Crystal & Symmetry & Theory & Result \\
\hline
Mg-Ni-Ag-In compound Mg3NiAg2In3 & P-62m, No. 189 & r2SCAN & Vzz at the Mg nucleus -0.28 ×10²¹ V/m²; ηQ(Mg) 0.17; magnitude of the Mg quadrupole coupling constant 1.33 MHz; highest Mg NQR frequency 0.397 MHz; Vzz at the Ni nucleus 1.58 ×10²¹ V/m²; ηQ(Ni) 0.00 \\
barium arsenide Ba3As2 & P-3m1, No. 164 & r2SCAN+rVV10 & Vzz at the As nucleus 0.23 ×10²¹ V/m²; ηQ(As) 0.00; magnitude of the As quadrupole coupling constant 1.76 MHz; highest As NQR frequency 0.880 MHz \\